orthorhombic CuAu₆In [Amm2, No. 38] by r²SCAN → energy above hull 25 meV/atom, cohesive energy 3.42 eV/atom, states at Fermi level 0.29 per eV per atom, unenhanced Sommerfeld coefficient 5.36 mJ/(mol K²), density 16.3 g/cm³, formation energy with spin-orbit coupling -0.067 eV/atom
monoclinic LaY₄As₅ [C2/m, No. 12] by r²SCAN+rVV10 → energy above hull 14 meV/atom, cohesive energy 5.51 eV/atom, states at Fermi level 0.07 per eV per atom, unenhanced Sommerfeld coefficient 1.7 mJ/(mol K²), density 5.67 g/cm³
cubic Co₂FeGa [Fm3̄m, No. 225] by r²SCAN → energy above hull 0.0 meV/atom, cohesive energy 4.49 eV/atom, states at Fermi level 0.34 per eV per atom, unenhanced Sommerfeld coefficient 3.24 mJ/(mol K²), density 8.86 g/cm³
CaFe2Ga2C [P4/mmm] by r²SCAN → energy above hull 168 meV/atom, cohesive energy 4.26 eV/atom, states at Fermi level 0.28 per eV per atom, unenhanced Sommerfeld coefficient 4.02 mJ/(mol K²), density 5.85 g/cm³
orthorhombic CaBi₅ [Cmmm, No. 65] by r²SCAN+rVV10 → energy above hull 105 meV/atom, cohesive energy 2.71 eV/atom, states at Fermi level 0.44 per eV per atom, unenhanced Sommerfeld coefficient 6.18 mJ/(mol K²), density 9.74 g/cm³, formation energy with spin-orbit coupling -0.224 eV/atom
orthorhombic LaYIr₂Al [Imm2, No. 44] by r²SCAN → energy above hull 28 meV/atom, cohesive energy 6.09 eV/atom, states at Fermi level 0.44 per eV per atom, unenhanced Sommerfeld coefficient 5.20 mJ/(mol K²), density 9.98 g/cm³, formation energy with spin-orbit coupling -0.897 eV/atom
monoclinic RhTiTe₄ [C2/m, No. 12] by r²SCAN+rVV10 → energy above hull 76 meV/atom, cohesive energy 4.04 eV/atom, states at Fermi level 0.38 per eV per atom, unenhanced Sommerfeld coefficient 5.40 mJ/(mol K²), density 6.87 g/cm³, formation energy with spin-orbit coupling -0.576 eV/atom
monoclinic Ca₅Ga₂Sn₅ [C2/m, No. 12] by r²SCAN → energy above hull 90 meV/atom, cohesive energy 3.28 eV/atom, states at Fermi level 0.43 per eV per atom, unenhanced Sommerfeld coefficient 12.0 mJ/(mol K²), density 4.74 g/cm³, formation energy with spin-orbit coupling -0.583 eV/atom
tetragonal V₅Cr₄Mn [P4/mmm, No. 123] by r²SCAN → energy above hull 21 meV/atom, cohesive energy 4.08 eV/atom, states at Fermi level 0.81 per eV per atom, unenhanced Sommerfeld coefficient 19.0 mJ/(mol K²), density 6.75 g/cm³
orthorhombic Mg₈Rh₂Bi₃ [Cmmm, No. 65] by r²SCAN → energy above hull 139 meV/atom, cohesive energy 2.65 eV/atom, states at Fermi level 0.30 per eV per atom, unenhanced Sommerfeld coefficient 9.1 mJ/(mol K²), density 5.70 g/cm³, formation energy with spin-orbit coupling -0.221 eV/atom
Sc2AuIn [P4/mmm] by r²SCAN → energy above hull 24 meV/atom, cohesive energy 4.16 eV/atom, states at Fermi level 0.66 per eV per atom, unenhanced Sommerfeld coefficient 6.16 mJ/(mol K²), density 7.96 g/cm³, formation energy with spin-orbit coupling -0.712 eV/atom
tetragonal Ta₂Mn [I4/mmm, No. 139] by r²SCAN → energy above hull 18 meV/atom, cohesive energy 6.45 eV/atom, states at Fermi level 0.35 per eV per atom, unenhanced Sommerfeld coefficient 2.49 mJ/(mol K²), density 14.89 g/cm³, formation energy with spin-orbit coupling -0.086 eV/atom